Computed values

PbZrO3 (lead zirconate) (P4mm, No. 99)
functional: PBE
volume of the conventional unit cell (5 atoms): 75.52 Å³

VSiC2 (P63mc)
functional: PBEsol
conventional cell volume: 86.85 Å³
number of formula units Z: 2
volume per atom: 10.86 Å³

Pt4NbHf3Ge4 (Pm, No. 6)
functional: MACE-MPA-0 (machine-learned potential)
conventional cell volume (Z = 1): 201.2 Å³

PtPd6IrCo2 (P4/mmm, No. 123)
functional: r2SCAN
unit cell volume: 284.6 Å³
number of formula units Z: 2

BiPdSe (P213)
functional: r2SCAN+rVV10
unit cell volume (12 atoms): 269.9 Å³
volume per atom: 22.49 Å³

CoPt2S4 (Imma)
functional: r2SCAN
unit cell volume: 465.4 Å³
number of atoms in the cell: 28
volume per atom: 16.62 Å³

TlInS2 (thallium indium disulfide) (I4/mcm, No. 140)
functional: PET-OMat-S (machine-learned potential)
unit-cell volume: 433.3 Å³
number of formula units Z: 4

Zn2Hg2S3Te (Cm, No. 8)
functional: SevenNet-l3i5 (machine-learned potential)
volume of the unit cell: 410.9 Å³
number of formula units Z: 2
volume per atom: 25.68 Å³

Bi4La2O8BrCl (I4/mmm, No. 139)
functional: r2SCAN
cell volume: 583.5 Å³
number of formula units Z: 2
volume per atom: 18.23 Å³

NpCaTl2S4 (P2/m, No. 10)
functional: r2SCAN+rVV10
unit-cell volume: 209.9 Å³
number of atoms in the cell: 8
volume per atom: 26.24 Å³

LiAu6Mn (C2/m, No. 12)
functional: MACE-MPA-0 (machine-learned potential)
unit cell volume (Z = 2): 275.8 Å³

AlIn2N3 (I-4m2, No. 119)
functional: r2SCAN
cell volume V: 164.3 Å³
number of atoms in the cell: 12

Mn13CoIr2 (P4/mmm)
functional: r2SCAN
remark: doubtful: it relaxed to a cell whose proportions differ from the given one's by over 8%
cell volume V (Z = 1): 238.8 Å³
volume per atom: 14.92 Å³

In3Au2Sb2 (Fmm2, No. 42)
functional: PBEsol
volume of the unit cell: 639.5 Å³
number of formula units Z: 4
volume per atom: 22.84 Å³

In2Eu3P4 (Pnnm, No. 58)
functional: PBE0
unit-cell volume (18 atoms): 469.8 Å³

Fe10Mo2Ce (Immm, No. 71)
functional: r2SCAN
unit-cell volume (26 atoms): 358.0 Å³
volume per atom: 13.77 Å³

MgZnTe2 (P4/mmm)
functional: optB88-vdW
unit cell volume: 101.8 Å³
number of formula units Z: 1

TiLaP2 (R-3m, No. 166)
functional: PBEsol
volume of the unit cell (hexagonal axes, Z = 3): 238.7 Å³

Mg5Ga2 (pentamagnesium digallide) (Ibam, No. 72)
functional: r2SCAN
volume of the conventional unit cell (28 atoms): 564.2 Å³

Co3TaTi2Ge3 (Amm2, No. 38)
functional: PBE
volume of the conventional unit cell (18 atoms): 250.0 Å³

SnLi2Se2Cl2 (P-3m1, No. 164)
functional: r2SCAN
unit-cell volume: 329.7 Å³
number of atoms in the cell: 14

Hg3MgSSe3 (Pm)
functional: PET-OMat-S (machine-learned potential)
cell volume: 230.1 Å³
number of atoms in the cell: 8

orthorhombic perovskite magnesium metagermanate
functional: r2SCAN
cell volume: 183.4 Å³
number of formula units Z: 4

TaCuGe (P63/mmc)
functional: HSE06
cell volume: 88.22 Å³
number of formula units Z: 2